Simulation summary

According to r2SCAN+rVV10, AgSbTe (No. 12) has a calculated density of 7.10 g/cm³, a formation energy with respect to competing phases of 50 meV per atom, a cohesive energy of 2.85 eV per atom and an electronic DOS g(E<sub>F</sub>) of 0.21 per eV per atom. At the r2SCAN meta-GGA level, NbFe6Al6 (Immm) shows a calculated density of 5.62 g/cm³. At the r2SCAN meta-GGA level, ScTi3B6C (R3m) shows a calculated density of 4.35 g/cm³, a formation energy with respect to competing phases of 2 meV per atom, a cohesive energy of 6.74 eV per atom and an electronic DOS g(E<sub>F</sub>) of 0.18 per eV per atom. According to r2SCAN meta-GGA, Sn<sub>3</sub>GeC<sub>4</sub> (No. 215) has a calculated density of 6.599 g/cm³, an average nearest-neighbour interatomic distance of 2.081 Å, a length of lattice vector a of 4.932 Å, a mean separation ⟨d⟩ between germanium and its 4 closest neighbors of 2.024 Å and a mean separation ⟨d⟩ between carbon and its 4 closest neighbors of 2.138 Å.